DFT results

r²SCAN gives La4ZrTi3Si4 (I-42m) a cell volume V of 560.1 Å³, a number of atoms in the cell of 24 and a volume per atom of 23.34 Å³. PET-OMAD-S (machine-learned potential) gives Au2In (P63/mmc) a cell volume V of 111.9 Å³ and a number of atoms in the cell of 6.